Within r2SCAN, HfNiIrZn (I$\bar{4}$m2) is found to have a states at Fermi level with spin-orbit coupling of 0.30 per eV per atom and a cohesive energy with spin-orbit coupling of 5.23 eV/atom.
Within r2SCAN, TaNb$_4$Rh$_5$ (P4/mmm) is found to have a states at Fermi level with spin-orbit coupling of 0.78 per eV per atom and a cohesive energy with spin-orbit coupling of 6.38 eV/atom.
Tb$_4$Sb$_3$ (I$\bar{4}$3d) was studied in r2SCAN+rVV10, where its states at Fermi level with spin-orbit coupling equals 0.95 per eV per atom.
Hf$_2$NbPt (P4/mmm) was studied in r2SCAN, where its states at Fermi level with spin-orbit coupling equals 0.80 per eV per atom and its cohesive energy with spin-orbit coupling equals 6.46 eV/atom.